Calculated properties

We ran r²SCAN on the (010) surface of Y3Ir (Pnma) (ending in Y over YIr) and found that its E_vac − EF is 2.88 eV.